DFT results

| compound | symmetry | functional | remark | result |
|---|---|---|---|---|
| NaHoSe2 | R-3m | HSE | 4f levels left out | theoretical minimum direct band gap 3.71 eV |
| Al2S2ICl | No. 8 | HSE | - | theoretical minimum direct band gap 2.77 eV; theoretical band gap including spin-orbit coupling 2.70 eV; theoretical E_g^dir (with SOC) 2.71 eV |